| formula | space group | method | C_p at room temperature (PBEsol) [J/(mol K)] |
|---|---|---|---|
| TmTl | Pm-3m | PBEsol, quasi-harmonic to first order, at constant pressure | 52.0 |
| Mg2Rh intermetallic | I4/mmm, tetragonal | PBEsol, quasi-harmonic to first order, at constant pressure, with the electrons' part, if any | 69.6 |
| NaHgBi | F-43m | PBEsol, quasi-harmonic to first order, at constant pressure | 76.2 |
| orthorhombic nickel germanide (NiGe) | Pnma, orthorhombic | PBEsol, quasi-harmonic to first order, at constant pressure | 47.8 |
| Th2Au2InAl intermetallic | P-4m2, tetragonal | PBEsol, quasi-harmonic to first order, at constant pressure | 147.6 |
| KSbB2O6 | Cc | PBEsol, quasi-harmonic to first order, at constant pressure, with the electrons' part, if any | 164 |
| Tb3InN | Pm-3m | PBEsol, quasi-harmonic to first order, at constant pressure, with the electrons' part, if any | 118.5 |
| Cs2NbPb2Sn3 intermetallic | Cmcm, orthorhombic | PBEsol, quasi-harmonic to first order, at constant pressure | 202.4 |
| scandium niobium gallium carbide (ScNbGaC) | P6_3mc, hexagonal | PBEsol, quasi-harmonic to first order, at constant pressure | 84.0 |
| scandium copper silicide (ScCu2Si2) | I4/mmm, tetragonal | PBEsol, quasi-harmonic to first order, at constant pressure | 113.5 |
| YBe2 intermetallic | Fd-3m, cubic | PBEsol, quasi-harmonic to first order, at constant pressure, with the electrons' part, if any | 66.9 |
| YPdGe | Imm2 | PBEsol, quasi-harmonic to first order, at constant pressure, with the electrons' part, if any | 74.1 |
| tantalum boride (Ta3B2) | P4/mbm, tetragonal | PBEsol, quasi-harmonic to first order, at constant pressure | 102.0 |
| NbV2 intermetallic | Fd-3m, cubic | PBEsol, quasi-harmonic to first order, at constant pressure | 72.3 |
| magnesium rhodium boride (Mg2RhB6) | Cmmm, orthorhombic | PBEsol, quasi-harmonic to first order, at constant pressure, with the electrons' part, if any | 148.5 |
| yttrium aluminum germanide (YAlGe) | Cmcm, orthorhombic | PBEsol, quasi-harmonic to first order, at constant pressure | 72.0 |